Formula	Symmetry	System	Functional	Remark	Result	experimental value
antifluorite Mg2Ge	-	-	hybrid DFT (HSE06)	-	theoretical E_g^dir 1.75 eV	smallest direct gap 1.64 eV (antifluorite, E0 transition at k = 0, tentative assignment, electroreflectance)
Sr2Ag2Sn	C2/c	(3 1 -1) facet, terminated by Ag over Ag and Sr	DFT (r2SCAN)	-	half the trace of the surface stress tensor (tensile positive) 0.7 N/m	-
SrBi3CuS6	Pmc21	absolute temperature 300 K	DFT (r2SCAN)	-	phonon frequency below which 50% of the heat is carried for a grain size of 100 nm 30 1/cm; phonon frequency below which 90% of the heat is carried for a grain size of 100 nm 95 1/cm	-
LiTa2N3	P63/mcm	-	DFT (r2SCAN)	-	volume per atom 10.1 Å^3/atom	-
NZP-type CaTi4(PO4)6	-	(0001) facet, terminated by Ti over 3 O	DFT (r2SCAN)	-	energy of occupied surface states above the valence band maximum 0.22 eV; half the trace of the surface stress tensor (tensile positive) -1.5 N/m	-
Bi2Te3	R3m	absolute temperature 600 K	r²SCAN+rVV10	-	median heat-carrier MFP 29 nm; median phonon group velocity (heat-carrying modes) 1.4 km s⁻¹; median relaxation time τ of the heat carriers 17 ps	-
K2GeF6	P-3m1	chlorine at the fluorine position	r²SCAN with HSE06 band edges	further charges may be stable	unpaired electron number in the q = +2 state 0.00; unpaired electron number in the q = +1 state 1; unpaired electron number in the q = 0 state 0.00	-
Rb2Sb2Se3S	P1	-	r²SCAN+rVV10	-	C45 5.4 GPa; C46 -0.8 GPa; C56 -0.7 GPa	-
NaCuCdF6	P-31c	-	DFT (r2SCAN)	-	mean Bader atomic volume of sodium 8.5 Å3; mean Bader atomic volume of copper 7.0 Å3; mean Bader atomic volume of cadmium 15.0 Å3; mean Bader atomic volume of fluorine 14.8 Å3	-
TaAg2Al5	I4/mmm	-	DFT (r2SCAN)	-	electronic density of states near the Fermi level (within about 0.2 eV) 0.301 states/eV per atom; VRH shear modulus G 58.14 GPa; aggregate Young's modulus Y (VRH) 146.9 GPa; elastic tensor component C11 189.4 GPa; elastic tensor component C12 99.01 GPa; elastic tensor component C13 67.67 GPa	-
Ge4Se3	P-31m	(11-20) facet	DFT (r2SCAN)	-	surface energy per unit area 0.44 J/m^2	-
PbSe	Cm	-	r²SCAN+rVV10	-	hole effective mass m_h* at 4° from the (001) normal 0.27 m₀; hole effective mass along the b axis 0.52 m₀; hole effective mass m_h* at 4° from [100] 5.7 m₀	PbSe (halite, Fm-3m): hole mass 0.34 m_e
rhombohedral Al4C3	R-3m	-	G0W0@r²SCAN	-	theoretical G₀W₀ gap 2.38 eV	band gap 3.0 eV (approximate value)
Ca(NH3)2(BH4)2	Pbcn	-	r²SCAN+rVV10	-	energy above the hull (EAH) 0.0 meV atom⁻¹; cohesive energy (E_coh) 3.43 eV per atom; crystal density 1.11 g/cm3	-
HfTiCSe	P63mc	-	DFT (r2SCAN)	-	mean Bader atomic volume of hafnium 12.4 Å3; mean Bader atomic volume of titanium 9.3 Å3; mean Bader atomic volume of carbon 14.5 Å3; mean Bader atomic volume of selenium 22.6 Å3	-
Sc6AsSe5	C2/m	-	DFT (r2SCAN)	-	net magnetization 0.00 μB/atom	-
WVO4	Pmn21	(1 0 0) facet, 4.2 Å slab	DFT-PBEsol	doubtful	vacuum work function 5.13 eV	-
K2Na4Be2O5	P42/mnm	Na on K's site, in the growth that favours it most	r²SCAN with HSE06 band edges	Its formation energy is below zero at every Fermi level, so either the crystal takes up this defect in bulk, or a competing phase that would limit it isn't listed	formation energy with the Fermi level at midgap -0.16 eV	-
Y3Mg3Ni2	C2/m	-	DFT (r2SCAN)	-	energy width ΔE of the hyperbolic window 0.00 eV; mean imaginary part of the interband dielectric function from 800 to 2500 nm 35	-
Ba2Ru2Si2C	C2/m	-	DFT (r2SCAN)	-	real part of the dielectric constant at a wavelength of 633 nm 4.6; imaginary dielectric function ε_2(633 nm) 12	-
YNi2Ge3	I4/mmm	-	DFT (r2SCAN)	-	average QTAIM charge of Y 1.73 e; average QTAIM charge of Ni -0.49 e; average QTAIM charge of Ge -0.25 e	-
Rb3CaCe3Se8	R-3m	-	r²SCAN+rVV10	-	N_3d(E_F) of Ca in states/(eV·Ca atom) 0.005; N_5d(E_F) of Ce in states/(eV·Ce atom) 0.005; N_4f(E_F) of Ce in states/(eV·Ce atom) 4.87; N_4p(E_F) of Se in states/(eV·Se atom) 0.004	-
HfTiSn	I4mm	-	DFT-PBEsol	-	elastic tensor component C44 91.72 GPa; polarization-averaged intraband plasma energy 2.506 eV; unscreened plasma energy in the basal plane 2.133 eV; bare c-axis plasma frequency ω_p,c 3.122 eV; ρ × λ (directional average) 23.89 10⁻¹⁶ Ω m²; bulk resistivity × MFP, basal plane 32.74 10⁻¹⁶ Ω m²	-
NiSbF	Pmmn	-	DFT (r2SCAN)	-	C44 11.4 GPa; C55 27.6 GPa; C66 66.7 GPa	-
Al2TeSe4	I4/m	(1 0 0) facet, terminated by 2 Se over Al2Te, from the bulk band edges	r²SCAN+rVV10	-	surface IP 6.19 eV	-
Pd2SnO6	C2/m	absolute temperature 600 K	r²SCAN+rVV10	-	cubic-to-harmonic force ratio in percent at classical thermal displacements 18; 4ph percentage of the scattering rate of heat-carrying modes 8; percentage of κ_lat carried by phonon coherences 2	-
Rb4U3Si4O17	C2/m	-	r²SCAN+U shifted to the HSE06 gap	-	theoretical blueshift of the absorption onset from the bandgap 0.28 eV; direct-transition absorption onset at α = 10 × 10⁴ cm⁻¹ 2.82 eV; direct optical absorption coefficient α at λ = 589 nm 0.00 per μm; ideal solar cell efficiency η (thickness L = 0.5 μm, direct absorption) 4.8 %	-
K2CdPbO4	P2/m	neutral missing potassium atom (site 1 of 2), 32-atom supercell	B3LYP	-	theoretical largest gap near E_F 1.281 eV; theoretical HOMO-LUMO gap 0.795 eV; total magnetization of the cell 1 Bohr magnetons; highest spin magnetic moment among all atomic sites 0.199 Bohr magnetons	-
AgBiF4	P4/mmm	silver antisite on the bismuth site	hybrid DFT (HSE06)	further charges may be stable	E(−2/−1) - E_VBM 0.94 eV; E_CBM - E(−2/−1) 2.87 eV	-
SrRh2	P63/mmc	-	DFT (r2SCAN)	-	ħω_p (intraband, unscreened) 4.02 eV; smallest principal value of unscreened ħω_p 3.13 eV; lowest plasmon excitation energy 9.36 eV; plasmonic figure of merit −ε′/ε″ at 633 nm 0.33; fraction of incident sunlight absorbed by an opaque specimen 37 %; daylight transmission at 10 nm thickness 25 %	-
Sc2RuGe2	C2/m	-	DFT (r2SCAN)	-	C_abs/V of a small sphere in water (400–700 nm) 13 μm²/μm³; C_abs/V of a small sphere in water (700–1350 nm) 5.2 μm²/μm³	-
TiMoRu2	P4/mmm	-	WC	-	theoretical band gap 0.00 eV	-